DFT results

## PbIBr (Pnma, No. 62), thallium dopant on a lead site (Tl(Pb)), growth conditions giving the lowest defect formation energy
r2SCAN+rVV10 with HSE06 band edges results
defect formation energy at mid-gap: 0.67 eV

## HgZnTe2 (P-4m2, No. 115), lanthanum dopant on a mercury site (La(Hg)), growth conditions giving the lowest defect formation energy
r2SCAN+rVV10 with HSE06 band edges results
defect formation energy at mid-gap: 1.65 eV

## Mg3TeO6 (R3, No. 146), tellurium self-interstitial (Te(i)), growth conditions giving the lowest defect formation energy
r2SCAN with HSE06 band edges results
remark: further charges may be stable
defect formation energy at mid-gap: 5.09 eV

## ZnIn2Te3Se (P1, No. 1), indium-on-zinc antisite defect (In(Zn)), growth conditions giving the lowest defect formation energy
r2SCAN+rVV10 with HSE06 band edges results
defect formation energy at mid-gap: -0.01 eV

## BaAlF5 (P21/c, No. 14), hydrogen interstitial (H(i)), growth conditions giving the lowest defect formation energy
r2SCAN with HSE06 band edges results
defect formation energy at mid-gap: 1.25 eV

## Ba13Sn8Si6As22 (I-42m, No. 121), arsenic vacancy defect (v(As)), Wyckoff position 8i (0.17, 0.17, 0.97), at the chemical potential limit that most favours the defect
r2SCAN+rVV10 with HSE06 band edges results
defect formation energy at mid-gap: 1.11 eV

## Cu2HfTe3 (C2/m, No. 12), fluorine dopant on a tellurium site (F(Te)), Wyckoff position 4i (0.42, 0, 0.64), at the chemical potential limit that most favours the defect
r2SCAN with HSE06 band edges results
defect formation energy at mid-gap: 1.69 eV

## Ga2Te3 (Cc, No. 9), tin dopant on a gallium site (Sn(Ga)), 4a site (0.03, 0.25, 0.5), most favorable growth conditions for the defect
r2SCAN+rVV10 with HSE06 band edges results
defect formation energy at mid-gap: 0.89 eV